Computed values

FeNiB (Fmmm) was studied in WC, where its net magnetic moment equals 1.85 μB/formula unit.
TiReSe$_4$ (P$\bar{6}$m2) was studied in vdW-DF-cx, where its net magnetic moment equals 0.00 μB/formula unit.